{"compound": "monoclinic K₂GeTe₄", "space_group": "P2₁/c", "method": "r2SCAN+rVV10", "magnetic moment [μB/formula unit]": 0.00}
{"compound": "tetragonal silver vanadium chloride AgVCl₆", "space_group": "P4₂/m", "method": "r2SCAN+rVV10", "magnetic moment [μB/formula unit]": 0.00}
{"compound": "MnAu2", "space_group": "I4/mmm", "method": "PBEsol", "magnetic moment [μB/formula unit]": 3.97}
{"compound": "orthorhombic CaAlO₄B", "space_group": "Ccc2", "method": "HSE06", "magnetic moment [μB/formula unit]": 0.00}